{"formula": "TaSnBiO6", "sg": "P-31c, trigonal", "xc": "r²SCAN", "hole mass (in the ab plane) [m_e]": 0.67, "hole mass (along c) [m_e]": 0.52}
{"formula": "WCe4O10", "sg": "I4/m, tetragonal", "xc": "r2SCAN+U", "hole mass (in the ab plane) [m_e]": 5.1, "hole mass (along c) [m_e]": 20}